r²SCAN gives Li3Zn2Be8B3O16 [P-4] a bulk modulus B0 of 198 GPa.